{"compound": "HoAgS2", "space_group": "P43212", "method": "DFT (r2SCAN)", "V_zz(Ag) [×10²¹ V/m²]": -12.4, "asymmetry parameter of the electric field gradient at Ag": 0.46}
{"compound": "MoRh2Pd", "space_group": "Pmmn", "method": "DFT (r2SCAN)", "V_zz(Mo) [×10²¹ V/m²]": 2.41, "asymmetry parameter of the electric field gradient at Mo": 0.30, "absolute value of the nuclear quadrupole coupling constant of molybdenum [MHz]": 1.28, "highest pure quadrupole resonance frequency of molybdenum [MHz]": 0.378, "V_zz(Rh) [×10²¹ V/m²]": -1.91, "asymmetry parameter of the electric field gradient at Rh": 0.74}
{"compound": "chromium(III) phosphide (CrP)", "space_group": "P-6m2", "method": "DFT (r2SCAN)", "V_zz(Cr) [×10²¹ V/m²]": -0.19, "asymmetry parameter of the electric field gradient at Cr": 0.00, "absolute value of the nuclear quadrupole coupling constant of chromium [MHz]": 0.672, "highest pure quadrupole resonance frequency of chromium [MHz]": 0.336, "V_zz(P) [×10²¹ V/m²]": -0.48, "asymmetry parameter of the electric field gradient at P": 0.00}
{"compound": "Cs4Ag6S5", "space_group": "P31m", "method": "r2SCAN+rVV10", "V_zz(Ag) [×10²¹ V/m²]": -22.2, "asymmetry parameter of the electric field gradient at Ag": 0.06}
{"compound": "Na3Co(CO3)2Cl", "space_group": "Fd-3", "method": "r2SCAN+U", "V_zz(Na) [×10²¹ V/m²]": -0.39, "asymmetry parameter of the electric field gradient at Na": 0.21, "absolute value of the nuclear quadrupole coupling constant of sodium [MHz]": 0.983, "highest pure quadrupole resonance frequency of sodium [MHz]": 0.495, "V_zz(Co) [×10²¹ V/m²]": 9.35, "asymmetry parameter of the electric field gradient at Co": 0.00}
{"compound": "N2TeSe2", "space_group": "C2/m", "method": "r2SCAN+rVV10", "V_zz(N) [×10²¹ V/m²]": -11.5, "asymmetry parameter of the electric field gradient at N": 0.00, "absolute value of the nuclear quadrupole coupling constant of nitrogen [MHz]": 5.67, "highest pure quadrupole resonance frequency of nitrogen [MHz]": 4.25, "V_zz(Te) [×10²¹ V/m²]": 2.22, "asymmetry parameter of the electric field gradient at Te": 0.02}
{"compound": "La4Ni2Sn5", "space_group": "C2/m", "method": "DFT (r2SCAN)", "V_zz(Ni) [×10²¹ V/m²]": -1.90, "asymmetry parameter of the electric field gradient at Ni": 0.57, "absolute value of the nuclear quadrupole coupling constant of nickel [MHz]": 7.45, "highest pure quadrupole resonance frequency of nickel [MHz]": 3.92}
{"compound": "Ru6Cu3Sb8", "space_group": "P-3m1", "method": "DFT (r2SCAN)", "V_zz(Cu) [×10²¹ V/m²]": -5.37, "asymmetry parameter of the electric field gradient at Cu": 0.29, "absolute value of the nuclear quadrupole coupling constant of copper [MHz]": 28.6, "highest pure quadrupole resonance frequency of copper [MHz]": 14.5}
{"compound": "PdInSn3", "space_group": "C2/m", "method": "DFT (r2SCAN)", "V_zz(In) [×10²¹ V/m²]": 13.0, "asymmetry parameter of the electric field gradient at In": 0.54, "absolute value of the nuclear quadrupole coupling constant of indium [MHz]": 243, "highest pure quadrupole resonance frequency of indium [MHz]": 39.5}
{"compound": "Ca2PdGa3", "space_group": "Cm", "method": "DFT (r2SCAN)", "V_zz(Pd) [×10²¹ V/m²]": 5.57, "asymmetry parameter of the electric field gradient at Pd": 0.79, "absolute value of the nuclear quadrupole coupling constant of palladium [MHz]": 88.9, "highest pure quadrupole resonance frequency of palladium [MHz]": 24.4}
{"compound": "ordered BeSe0.5S0.5", "space_group": "I-42d", "method": "DFT (r2SCAN)", "V_zz(S) [×10²¹ V/m²]": 0.58, "asymmetry parameter of the electric field gradient at S": 0.00, "absolute value of the nuclear quadrupole coupling constant of sulfur [MHz]": 0.971, "highest pure quadrupole resonance frequency of sulfur [MHz]": 0.486}
{"compound": "ordered RhIn0.2Al0.8", "space_group": "P4/mmm", "method": "DFT (r2SCAN)", "V_zz(In) [×10²¹ V/m²]": -6.05, "asymmetry parameter of the electric field gradient at In": 0.00, "absolute value of the nuclear quadrupole coupling constant of indium [MHz]": 113, "highest pure quadrupole resonance frequency of indium [MHz]": 18.8}
{"compound": "Tb(CH3ON)2(HCO2)3", "space_group": "C2", "method": "DFT (r2SCAN)", "V_zz(N) [×10²¹ V/m²]": -5.34, "asymmetry parameter of the electric field gradient at N": 0.25, "absolute value of the nuclear quadrupole coupling constant of nitrogen [MHz]": 2.64, "highest pure quadrupole resonance frequency of nitrogen [MHz]": 2.14}
{"compound": "Ag6IrF12", "space_group": "R-3", "method": "DFT (r2SCAN)", "V_zz(Ag) [×10²¹ V/m²]": 2.99}
{"compound": "Sc3CF3", "space_group": "R-3", "method": "r2SCAN+rVV10", "V_zz(Sc) [×10²¹ V/m²]": 4.53, "asymmetry parameter of the electric field gradient at Sc": 0.59, "absolute value of the nuclear quadrupole coupling constant of scandium [MHz]": 24.1, "highest pure quadrupole resonance frequency of scandium [MHz]": 4.98, "V_zz(C) [×10²¹ V/m²]": -0.32, "asymmetry parameter of the electric field gradient at C": 0.00}
{"compound": "Tl2Ga2Sb2O7", "space_group": "P-3m1", "method": "DFT (r2SCAN)", "V_zz(Sb) [×10²¹ V/m²]": -33.8, "asymmetry parameter of the electric field gradient at Sb": 0.00, "absolute value of the nuclear quadrupole coupling constant of antimony [MHz]": 444, "highest pure quadrupole resonance frequency of antimony [MHz]": 133}